DFT results

According to LDA, tetragonal strontium cadmium oxide Sr2CdO3 in I4/mmm, No. 139 has a cell volume per atom of 15.1 Å3/atom.

According to HSE, tetragonal Mn-Zn-Cd compound MnZn4Cd2 in I4/mmm, No. 139 (remark: not the ground state) has a cell volume per atom of 18.8 Å3/atom.